When Sm₂NiMnO₆ (samarium nickel manganese oxide) [P2₁/c] (300 K) is calculated with r2SCAN+U, the frequency below which heat is carried in 100 nm grains (50%) is 73 cm-1 and the frequency below which heat is carried in 100 nm grains (90%) is 230 cm-1. We ran r²SCAN on AuSiP [R3m] (300 K) and found that its frequency below which heat is carried in 100 nm grains (50%) is 142 cm-1 and its frequency below which heat is carried in 100 nm grains (90%) is 228 cm-1.